PBEsol+D3 predicts that cinnabar (mercuric sulfide) [P3_221] ((11-20) biaxial strain, ε∥ = +1.6%, ε⊥ = 0) has a lowest optical phonon frequency at Γ (imaginary shown as negative) of 38.67 cm⁻¹.
HSE06 predicts that Zn4SeTe3 [P3m1] has a lowest optical phonon frequency at Γ (imaginary shown as negative) of 35.67 cm⁻¹.
PET-MAD-S 1.6 (machine-learned potential) gives cubic antiperovskite Ca3AuN (-1.2% strain applied along the [001] axis) a lowest optical phonon frequency at Γ (imaginary shown as negative) of 68.95 cm⁻¹.
PET-OMat-S (machine-learned potential) predicts that Ca4AsP11 [P1] has a lowest optical phonon frequency at Γ (imaginary shown as negative) of 53.46 cm⁻¹.
PBEsol gives K2Na2GeO4 [C2/m] (at the lattice parameters of K2Na2SnO4) a lowest optical phonon frequency at Γ (imaginary shown as negative) of -233.0 cm⁻¹.
rVV10 predicts that Sb2S2Se [R-3m] (under biaxial strain of -1.5% in the (0001) plane) has a lowest optical phonon frequency at Γ (imaginary shown as negative) of 52.68 cm⁻¹.
PET-OMat-S (machine-learned potential) predicts that RuPt3Ni2 [P3m1] has a lowest optical phonon frequency at Γ (imaginary shown as negative) of 30.38 cm⁻¹.
MACE-MPA-0 (machine-learned potential) predicts that CrCo5 [P4/mmm] has a lowest optical phonon frequency at Γ (imaginary shown as negative) of 107.1 cm⁻¹.
SevenNet-0+D3(BJ) (machine-learned potential) gives Zr2S4Br3Cl [P1] a lowest optical phonon frequency at Γ (imaginary shown as negative) of 57.64 cm⁻¹.
PBEsol gives InAl4BAs6 [P3m1] a lowest optical phonon frequency at Γ (imaginary shown as negative) of 35.12 cm⁻¹.
r2SCAN+D3(BJ) gives Ca2In2S5 [P-3m1] ((0001) biaxial strain, ε∥ = +1.6%, ε⊥ = 0) a lowest optical phonon frequency at Γ (imaginary shown as negative) of 30.45 cm⁻¹.
In experiments on ZnS (phase not stated), the refractive index is 2.4 (at 532 nm). In experiments on ZnS (wurtzite, P63mc), the size of the birefringence is 0.02. In experiments on ZnS (zincblende, F-43m), the electronic permittivity is 5. r2SCAN predicts that 6H-ZnS [P63mc] has a lowest optical phonon frequency at Γ (imaginary shown as negative) of 43.12 cm⁻¹, a mean high-frequency relative permittivity of 5.419, an isotropically averaged refractive index n(λ → ∞) of 2.328 and a birefringence Δn (ne − no) of 0.008.
PBEsol gives ZrPt8 [I4/mmm] a lowest optical phonon frequency at Γ (imaginary shown as negative) of 94.25 cm⁻¹.
r2SCAN gives ScAlN2 [R3m] (under biaxial strain of +2% in the (0001) plane) a lowest optical phonon frequency at Γ (imaginary shown as negative) of 184.1 cm⁻¹, a mean κ_lat (T = 300 K) of 60.95 W/m-K, a κL perpendicular to c at 300 K of 68.44 W/m-K, a c-axis lattice thermal conductivity at 300 K of 45.98 W/m-K and an average κL at 300 K (isotopically pure) of 60.99 W/m-K.
PBEsol gives MgPb3SnTe5 [R3m] a lowest optical phonon frequency at Γ (imaginary shown as negative) of 33.47 cm⁻¹.
SG4 gives BaRh2Sb [R-3m] a lowest optical phonon frequency at Γ (imaginary shown as negative) of 59.23 cm⁻¹.
rVV10 predicts that NiTe [R-3m] (+2% uniaxial strain along [1-100], other dimensions held) has a lowest optical phonon frequency at Γ (imaginary shown as negative) of 70.77 cm⁻¹.
r2SCAN predicts that LaSeO3H [P2_1/m] has a lowest optical phonon frequency at Γ (imaginary shown as negative) of 36.11 cm⁻¹.
PBEsol predicts that AlInGa2S4Se2 [P1] (uniaxial strain ∥ [010]: +2.4%, transverse dimensions constant) has a lowest optical phonon frequency at Γ (imaginary shown as negative) of 39.87 cm⁻¹.
PBEsol gives η-AuSn4 [Ccce] (under biaxial strain of -1.6% in the (010) plane) a lowest optical phonon frequency at Γ (imaginary shown as negative) of 34.23 cm⁻¹.
WC gives Na3InCl6 [R-3] a lowest optical phonon frequency at Γ (imaginary shown as negative) of 72.41 cm⁻¹.
BEEF-vdW gives Ca4AlAs [P4/mmm] a lowest optical phonon frequency at Γ (imaginary shown as negative) of 67.85 cm⁻¹.
r2SCAN+D3(BJ) predicts that GaBr2I [C2/m] (under 1 GPa pressure) has a lowest optical phonon frequency at Γ (imaginary shown as negative) of 23.94 cm⁻¹.
HSE06+D3(BJ) gives CdSn3O4 [Amm2] (under biaxial strain of -1% in the (001) plane) a lowest optical phonon frequency at Γ (imaginary shown as negative) of 76.64 cm⁻¹.